* BaSr2Cd6N6 in P-31m: PET-MAD-S 1.6 (machine-learned potential) unit cell volume 256.0 Å³, number of atoms in the cell 15
* β-cobalt pyrophosphate: MACE-MPA-0 (machine-learned potential) unit cell volume (Z = 2) 247.6 Å³